compound  symmetry  method  result
HfMoCu  P4/nmm  r2SCAN  conventional cell volume 96.69 Å³; number of atoms in the cell 6
LaYS2  R-3m  r2SCAN+rVV10  unit cell volume (hexagonal axes) 275.7 Å³; number of formula units Z 3
LiNiU2S5  Cmc21  r2SCAN  conventional cell volume 681.5 Å³; number of formula units Z 4; volume per atom 18.93 Å³
AgGeSiTe4  P2/c  r2SCAN+rVV10  volume of the unit cell 867.4 Å³; number of atoms in the cell 28
ScZr3N4  Pm-3m  r2SCAN  unit cell volume 94.96 Å³; number of atoms in the cell 8
K2HgSnTe4  I-42m  PBEsol  unit cell volume (Z = 2) 530.4 Å³; volume per atom 33.15 Å³
BaLaIr2Ge2  P4mm  BEEF-vdW  unit cell volume (6 atoms) 145.6 Å³; volume per atom 24.27 Å³
Y5Pb3  P63/mcm  SCAN  cell volume V (Z = 2) 465.9 Å³